According to r²SCAN+D4, HfTiTe (space group P4/nmm, No. 129) has a D_calc of 8.39 g/cc and a DOS(EF) of 0.418 per eV per atom.
At the DFT (r2SCAN) level, Sc₂CoAuC (space group P4/mmm, No. 123) shows a second-order elastic constant C11 of 253 GPa, a second-order elastic constant C12 of 48.7 GPa, a second-order elastic constant C13 of 69.9 GPa, a second-order elastic constant C33 of 348 GPa, a second-order elastic constant C44 of 56.5 GPa and a second-order elastic constant C66 of 50.1 GPa.
At the r²SCAN+U level, ZnVF₅ (space group P2₁/c, No. 14) shows a me* at 2° from a of 36 mₑ.
At the r²SCAN with HSE06 band edges level, thallium incorporated on the lead sublattice (Tl_Pb) in Pb₃GeO₅ (space group P2₁, No. 4) (Wyckoff position 2a at (0.01, 0, 0.02), chemical potentials most favourable to the defect) shows a ΔEf(q = +1) with the Fermi energy at the VBM of 0.42 eV, a ΔEf(q = 0) with the Fermi energy at the VBM of 0.92 eV and a ΔEf(q = -1) with the Fermi energy at the VBM of 1.88 eV.
At the hybrid DFT (HSE06) level, a (011̄2) slab of Cs₃(B₁₂H₁₂)Br (space group R3̄m, No. 166) (terminated by a half-occupied layer of Cs over 2 H, from the bulk band edges) shows a CBM depth below vacuum of 0.1 eV.
At the DFT-LDA level, an isolated sheet of TaNbCSe₂ (remark: doubtful) shows a vacuum work function of 5.3 eV.
According to DFT (r2SCAN), indium incorporated on the copper sublattice (In_Cu) in CuBC₄N₄ (space group P4̄3m, No. 215) (1 of 4 replaced) has a M_tot per cell of 2 Bohr magnetons.
According to DFT (r2SCAN), YZr3N4 (space group Cmmm) has a D_calc of 6.91 g/cc, an E_compound − E_competing phases of 22 meV per atom, a cohesive energy per atom of 6.98 eV/atom and a DOS(EF) of 0.29 per eV per atom.
At the DFT (r2SCAN) level, GdRu₂B₂ (space group Fddd, No. 70) shows an incompressibility of 189 GPa.
At the PET-OMat (a learned potential that was trained on PBE), at its own relaxed structure and not DFT's level, B2 ScAl (space group Pm3̄m, No. 221) shows an E_form of -0.4 eV/atom.
At the DFT (r2SCAN) level, Ca₂Lu₃N₄ (space group C2/m, No. 12) (remark: the magnetic order is undecided) shows a maximum on-site magnetic moment of 0.04 Bohr magnetons and a Js of 0.08 T.
According to DFT (r2SCAN), Mg₂Rh₅SnSi₂ (space group P4/mbm, No. 127) has a Rh 4d orbital occupancy per atom of 8.6, an EF-referenced center of mass of the occupied Rh 4d partial DOS of -2.89 eV, a Sn 5s orbital occupancy per atom of 1.3, an EF-referenced center of mass of the occupied Sn 5s partial DOS of -8.46 eV, a Sn 5p orbital occupancy per atom of 2.7 and an EF-referenced center of mass of the occupied Sn 5p partial DOS of -3.91 eV.